DFT results

At the r2SCAN+rVV10 level, NH4LiPO3F in P21/c shows a mean onsite force constant of the lithium atoms of 85 N/m, a mean onsite force constant of the phosphorus atoms of 1066 N/m, a mean onsite force constant of the oxygen atoms of 357 N/m, a mean onsite force constant of the nitrogen atoms of 1013 N/m, a mean onsite force constant of the hydrogen atoms of 254 N/m and a mean onsite force constant of the fluorine atoms of 202 N/m. According to DFT (r2SCAN), YGaO3 in C2/c has a mean onsite force constant of the yttrium atoms of 236 N/m, a mean onsite force constant of the gallium atoms of 358 N/m and a mean onsite force constant of the oxygen atoms of 213 N/m.